formula & symmetry & method & calculated E_onset − Eg [eV] & direct absorption edge (α = 10 μm⁻¹) [eV] & absorption coefficient at 589 nm from direct transitions [per μm] & ideal solar cell efficiency for a 0.5 μm thick absorber with direct absorption only [%] \\
\hline
monoclinic SrCuIrO₆ & #5 & r2SCAN shifted to the HSE06 gap & 0.05 & 1.77 & 15 & 27.5 \\
orthorhombic MgZn₂CrN₄ & #31 & r2SCAN shifted to the HSE06 gap & 0.41 & 2.71 & 0.00 & 8.0 \\
trigonal In₂HfF₆ & #164 & r2SCAN+rVV10 shifted to the HSE06 gap & 1.18 & 2.68 & 0.00 & 5.0 \\
rhombohedral CaIn₂As₂ & #166 & r2SCAN+rVV10 shifted to the HSE06 gap & 0.26 & 2.19 & 8.0 & 11.1 \\
monoclinic Li₂HfS₃ & #12 & r2SCAN shifted to the HSE06 gap & 0.71 & 3.49 & 0.00 & 2.1 \\
UMo2O8 & Pban & r2SCAN+U shifted to the HSE06 gap & 0.14 & 1.39 & 24 & 29.2 \\
tetragonal La₂MgN₂I₂ & #139 & r2SCAN+rVV10 shifted to the HSE06 gap & 0.92 & 3.32 & 0.73 & 10.3 \\
C10H9ClO3 & P-1 & r2SCAN+rVV10 shifted to the HSE06 gap & 0.01 & 3.10 & 0.00 & 3.9 \\
Ba8Bi4OF2 & I4/mmm & r2SCAN+rVV10 shifted to the HSE06 gap & 0.35 & 2.23 & 8.4 & 22.0 \\
LaAgSe2 & Pm & r2SCAN+rVV10 shifted to the HSE06 gap & 0.91 & 2.31 & 6.3 & 8.4 \\
tetragonal Cs₃Pb₂I₂Br₅ & #139 & r2SCAN+rVV10 shifted to the HSE06 gap & 0.01 & 3.21 & 0.00 & 11.8 \\
rhombohedral CoAuO₂ & #166 & r2SCAN+U shifted to the HSE06 gap & 0.98 & 2.36 & 0.00 & 7.8 \\
orthorhombic La₂CuSbS₅ & #36 & r2SCAN shifted to the HSE06 gap & 0.15 & 1.81 & 16 & 27.8 \\
monoclinic CrSiO₃ & #15 & r2SCAN+U shifted to the HSE06 gap & 0.24 & 6.81 & 0.00 & 3.4 \\
tetragonal KTlIn₂Te₄ & #97 & r2SCAN shifted to the HSE06 gap + SOC & 0.17 & 2.28 & 3.9 & 23.7 \\
tetragonal Ac₂HfN₂Se₂ & #139 & r2SCAN shifted to the HSE06 gap & 0.11 & 3.30 & 0.97 & 19.2 \\
rhombohedral LuZnPO & #166 & r2SCAN shifted to the HSE06 gap & 1.02 & 3.47 & 0.084 & 6.9 \\
triclinic La₆CrSn₂S₁₄ & #1 & r2SCAN shifted to the HSE06 gap & 0.19 & 4.12 & 0.00 & 14.6 \\
Ca2ZnRhO6 & P21/c & r2SCAN shifted to the HSE06 gap & 0.20 & 1.57 & 55 & 27.6 \\
tetragonal Ga₂Te₃ & #109 & r2SCAN+rVV10 shifted to the HSE06 gap & 0.44 & 2.88 & 1.2 & 15.6 \\
triclinic AgHBr₃ & #2 & r2SCAN+rVV10 shifted to the HSE06 gap & 0.04 & 2.77 & 0.00 & 14.8 \\
tetragonal LaPaN₂Se & #107 & r2SCAN shifted to the HSE06 gap & 0.21 & 3.06 & 0.00 & 8.9 \\
K2TlAsBr6 & R3 & r2SCAN+rVV10 shifted to the HSE06 gap & 0.03 & 2.82 & 0.00 & 17.3 \\
Tl2PbCu(NO2)6 & Fmmm & r2SCAN shifted to the HSE06 gap & 0.16 & 3.46 & 0.00 & 11.4 \\